Simulation summary

We ran derived from harmonic phonons (r²SCAN+U, with PBEsol+U's Born charges) on FeHF4 (Imma) and found that its harmonic heat capacity per volume at 298 K by r2SCAN+U is 3.30 MJ/(m³·K).
We ran derived from harmonic phonons (r²SCAN+U, with PBE+U's Born charges) on MoLiF4 (Cmmm) and found that its harmonic heat capacity per volume at 298 K by r2SCAN+U is 2.88 MJ/(m³·K).